First-principles data

Fe$_{3}$Sr$_{2}$O$_{3}$Se$_{2}$ (space group Pbam, orthorhombic), neutral selenium vacancy defect (Vac$_{Se}$), selenium-rich environment by r2SCAN -> unrelaxed formation energy 3.89 eV, change of net moment 0.0 μB
primitive tetragonal Rh$_{4}$YB$_{4}$, neutral boron vacancy defect (Vac$_{B}$), boron-rich environment by r2SCAN -> unrelaxed formation energy 1.10 eV, change of net moment 0.0 μB
gamma-Si$_{3}$N$_{4}$, neutral silicon vacancy defect (Vac$_{Si}$), lattice site 16d, (x, y, z) = (0.5, 0.5, 0.5), μ_Si at the Si-rich limit by r2SCAN -> unrelaxed formation energy 10.88 eV, change of net moment 0.0 μB
InPd$_{5}$As (space group P4/mmm, tetragonal), neutral indium vacancy defect (Vac$_{In}$), indium-rich environment by r2SCAN -> unrelaxed formation energy 3.34 eV, change of net moment 0.0 μB
SnPdCa (space group Pnma, orthorhombic), neutral calcium vacancy defect (Vac$_{Ca}$), calcium-rich environment by r2SCAN -> unrelaxed formation energy 2.98 eV, change of net moment 0.0 μB
AlTi$_{2}$C MAX phase (space group P6$_{3}$/mmc, hexagonal), neutral aluminum vacancy defect (Vac$_{Al}$), aluminum-rich environment by r2SCAN -> unrelaxed formation energy 3.15 eV, change of net moment 0.0 μB
Bi$_{4}$ZnMgCa$_{2}$ (space group I-4m2, tetragonal), neutral zinc vacancy defect (Vac$_{Zn}$), zinc-rich environment by r2SCAN+rVV10 -> unrelaxed formation energy 0.95 eV
ZrHf$_{3}$Sr$_{4}$O$_{12}$ (space group P-1, triclinic), neutral strontium vacancy defect (Vac$_{Sr}$), Sr-rich chemical potentials, position 2i, (x, y, z) = (0.49, 0.97, 0.25) by r2SCAN -> unrelaxed formation energy 10.74 eV, change of net moment 2 μB
Sr$_{2}$NF (space group Fd-3m, cubic), neutral strontium vacancy defect (Vac$_{Sr}$), strontium-rich environment by r2SCAN -> unrelaxed formation energy 4.95 eV, change of net moment 2 μB
BaCoOS (space group Cmcm), neutral Co vacancy, Co-rich by r2SCAN -> unrelaxed formation energy 2.60 eV, change of net moment 5 μB
Ga$_{4}$HgAs$_{4}$Se (space group R3m, rhombohedral), neutral mercury vacancy defect (Vac$_{Hg}$), mercury-rich environment by r2SCAN+rVV10 -> unrelaxed formation energy 2.16 eV, change of net moment 0.0 μB
CuInSeS (space group I212121), neutral Cu vacancy, Cu-rich by r2SCAN -> unrelaxed formation energy 0.59 eV